First-principles data

Formula & Space group & Theory & Result \\
\hline
NaGd₃F₁₀ & R3, rhombohedral & DFT (PBE) & volume of the conventional unit cell (hexagonal axes) 555.7 Å³; number of atoms in the cell 42 \\
TmMn₁₂ & I-4m2, tetragonal & r2SCAN meta-GGA & volume of the conventional unit cell 408.7 Å³; number of atoms in the cell 26 \\
Sc₂BiO₂ & I4/mmm, tetragonal & r2SCAN+rVV10 & volume of the conventional unit cell 169.0 Å³; number of formula units Z 2 \\
PbGe₂O₆ & P321, trigonal & r2SCAN meta-GGA & volume of the conventional unit cell 287.6 Å³; number of formula units Z 3 \\
La₆InSn₃ & Pmm2, orthorhombic & vdW-DF-cx & volume of the conventional unit cell (Z = 1) 319.8 Å³ \\
ScBi₂SbTe₆ & R3m, rhombohedral & PBE+D3(BJ) & volume of the conventional unit cell (hexagonal axes) 956.2 Å³; number of formula units Z 3 \\
MnCoGe & Pnma, orthorhombic & r2SCAN meta-GGA & volume of the conventional unit cell 155.6 Å³; number of atoms in the cell 12 \\
MgZnGe4O10 & C2 & HSE06 hybrid DFT & volume of the conventional unit cell (32 atoms) 360.2 Å³ \\